Computed values

We ran HSE06 + spin-orbit coupling on conduction-band electrons in Cu2Se3SnTeZn (#8) and found that its Seebeck coefficient at room temperature and a carrier concentration of 1e+18 cm⁻³ is -230 μV/K, its Seebeck coefficient at room temperature and a carrier concentration of 1e+19 cm⁻³ is -112 μV/K and its Seebeck coefficient at room temperature and a carrier concentration of 1e+20 cm⁻³ is -47 μV/K.

We ran HSE06 + spin-orbit coupling on conduction-band electrons in lithium tetrafluoroaurate (#15) and found that its Seebeck coefficient at room temperature and a carrier concentration of 1e+18 cm⁻³ is -749 μV/K, its Seebeck coefficient at room temperature and a carrier concentration of 1e+19 cm⁻³ is -551 μV/K, its Seebeck coefficient at room temperature and a carrier concentration of 1e+20 cm⁻³ is -359 μV/K and its Seebeck coefficient at room temperature and a carrier concentration of 1e+21 cm⁻³ is -191 μV/K.

We ran r²SCAN + spin-orbit coupling on conduction-band electrons in Br3InK (#147) and found that its Seebeck coefficient at room temperature and a carrier concentration of 1e+18 cm⁻³ is -484 μV/K, its Seebeck coefficient at room temperature and a carrier concentration of 1e+19 cm⁻³ is -289 μV/K and its Seebeck coefficient at room temperature and a carrier concentration of 1e+20 cm⁻³ is -120 μV/K.

When holes in Cd2OS (#36) is calculated with r²SCAN + spin-orbit coupling (remark: The undoped crystal's own electrons and holes change the coefficient by 10 μV/K or more up to 10¹⁸ per cm³ at 600 K and up to 10¹⁹ at 900 K, and the second set's often at heavier doping and lower temperature too. Those values, of which some even have their sign reversed, hang on the gap, and on giving electrons and holes the same relaxation time. r2SCAN usually makes a gap too narrow. HSE06 gives these bands a gap of 1.06 eV), the Seebeck coefficient at room temperature and a carrier concentration of 1e+18 cm⁻³ is 619 μV/K, the Seebeck coefficient at room temperature and a carrier concentration of 1e+19 cm⁻³ is 422 μV/K, the Seebeck coefficient at room temperature and a carrier concentration of 1e+20 cm⁻³ is 232 μV/K and the Seebeck coefficient at room temperature and a carrier concentration of 1e+21 cm⁻³ is 74 μV/K.

We ran r²SCAN + spin-orbit coupling on conduction-band electrons in N5Si3Y (#19) and found that its Seebeck coefficient at room temperature and a carrier concentration of 1e+18 cm⁻³ is -707 μV/K, its Seebeck coefficient at room temperature and a carrier concentration of 1e+19 cm⁻³ is -509 μV/K, its Seebeck coefficient at room temperature and a carrier concentration of 1e+20 cm⁻³ is -316 μV/K and its Seebeck coefficient at room temperature and a carrier concentration of 1e+21 cm⁻³ is -144 μV/K.

We ran HSE06 + spin-orbit coupling on conduction-band electrons in AlGaSe3TeZn (#1) and found that its Seebeck coefficient at room temperature and a carrier concentration of 1e+18 cm⁻³ is -293 μV/K, its Seebeck coefficient at room temperature and a carrier concentration of 1e+19 cm⁻³ is -134 μV/K, its Seebeck coefficient at room temperature and a carrier concentration of 1e+20 cm⁻³ is -84 μV/K and its Seebeck coefficient at room temperature and a carrier concentration of 1e+21 cm⁻³ is -38 μV/K.

When conduction-band electrons in Ca3Lu4O9 (#146) is calculated with r²SCAN + spin-orbit coupling, the Seebeck coefficient at room temperature and a carrier concentration of 1e+18 cm⁻³ is -386 μV/K, the Seebeck coefficient at room temperature and a carrier concentration of 1e+19 cm⁻³ is -198 μV/K and the Seebeck coefficient at room temperature and a carrier concentration of 1e+20 cm⁻³ is -61 μV/K.

We ran r²SCAN + spin-orbit coupling on conduction-band electrons in BaCu2GeS3Se (#1) (remark: The undoped crystal's own electrons and holes change the coefficient by 10 μV/K or more up to 10¹⁸ per cm³ at 900 K, and the second set's often at heavier doping and lower temperature too. Those values hang on the gap, and on giving electrons and holes the same relaxation time. r2SCAN usually makes a gap too narrow. HSE06 gives these bands a gap of 1.60 eV) and found that its Seebeck coefficient at room temperature and a carrier concentration of 1e+18 cm⁻³ is -394 μV/K, its Seebeck coefficient at room temperature and a carrier concentration of 1e+19 cm⁻³ is -204 μV/K and its Seebeck coefficient at room temperature and a carrier concentration of 1e+20 cm⁻³ is -64 μV/K.

We ran r²SCAN + spin-orbit coupling on conduction-band electrons in strontium dodecahydro-closo-dodecaborate (#159) and found that its Seebeck coefficient at room temperature and a carrier concentration of 1e+18 cm⁻³ is -537 μV/K, its Seebeck coefficient at room temperature and a carrier concentration of 1e+19 cm⁻³ is -346 μV/K, its Seebeck coefficient at room temperature and a carrier concentration of 1e+20 cm⁻³ is -199 μV/K and its Seebeck coefficient at room temperature and a carrier concentration of 1e+21 cm⁻³ is -118 μV/K.

We ran r²SCAN + spin-orbit coupling on electrons in MgAu2O4 (I41/a) and found that its Seebeck coefficient at room temperature and a carrier concentration of 1e+18 cm⁻³ is -682 μV/K, its Seebeck coefficient at room temperature and a carrier concentration of 1e+19 cm⁻³ is -484 μV/K, its Seebeck coefficient at room temperature and a carrier concentration of 1e+20 cm⁻³ is -290 μV/K and its Seebeck coefficient at room temperature and a carrier concentration of 1e+21 cm⁻³ is -124 μV/K.

When conduction-band electrons in ordered SnSe0.2S0.8 (#12) is calculated with r²SCAN + spin-orbit coupling (remark: The undoped crystal's own electrons and holes change the coefficient by 10 μV/K or more up to 10¹⁹ per cm³ at 300 K, up to 10²⁰ at 600 K and up to 10²⁰ at 900 K, and the second set's often at heavier doping and lower temperature too. Those values hang on the gap, and on giving electrons and holes the same relaxation time. r2SCAN usually makes a gap too narrow. HSE06 gives these bands a gap of 0.13 eV), the Seebeck coefficient at room temperature and a carrier concentration of 1e+18 cm⁻³ is -171 μV/K, the Seebeck coefficient at room temperature and a carrier concentration of 1e+19 cm⁻³ is -262 μV/K, the Seebeck coefficient at room temperature and a carrier concentration of 1e+20 cm⁻³ is -97 μV/K and the Seebeck coefficient at room temperature and a carrier concentration of 1e+21 cm⁻³ is -23 μV/K.

We ran HSE06 + spin-orbit coupling on conduction-band electrons in melilite-type Ba2Ge2MgO7 and found that its Seebeck coefficient at room temperature and a carrier concentration of 1e+18 cm⁻³ is -380 μV/K, its Seebeck coefficient at room temperature and a carrier concentration of 1e+19 cm⁻³ is -191 μV/K and its Seebeck coefficient at room temperature and a carrier concentration of 1e+20 cm⁻³ is -57 μV/K.